Calculated properties

Crystal	Symmetry	Method	Remark	Result
Li2Ac3OsO9	P-3m1	r2SCAN meta-GGA	-	mean spins with what they induce (Os) 0.99 μB
NbCoP	Pnma	r2SCAN meta-GGA	-	mean spins with what they induce (Co) 0.76 μB
MnCuAl	P4/nmm	r2SCAN meta-GGA	With all its spins parallel, the crystal lies 31 meV per spin above this order in r2SCAN, which is far more than in the model. So its spins don't follow the model, and none of these values can be relied on	mean spins with what they induce (Mn) 3.18 μB
CrNi2Cu	P4/mmm	r2SCAN meta-GGA	-	mean spins with what they induce (Cr) 2.41 μB
TiVS2	Pmma	r2SCAN meta-GGA	-	mean spins with what they induce (V) 1.71 μB
Mg2Co2P	P4/mbm	r2SCAN meta-GGA	-	mean spins with what they induce (Co) 1.05 μB
Rb4SrMn3F12	Im-3m	r2SCAN+U	-	mean spins with what they induce (Mn) 5 μB
TiNb2Sn	P4_2/mmc	r2SCAN meta-GGA	-	mean spins with what they induce (Ti) 1.29 μB
SrV4O9	P4/n	r2SCAN+U	-	mean spins with what they induce (V) 1 μB
BaHo2CoO5	Pnma	r2SCAN+U	-	mean spins with what they induce (Co) 3 μB
europium(II) fluoride	Fm-3m	r2SCAN+U	-	mean spins with what they induce (Eu) 6.99 μB
A-site-ordered perovskite BaLaCo2O6	P4/mmm	r2SCAN meta-GGA	-	mean spins with what they induce (Co) 3.18 μB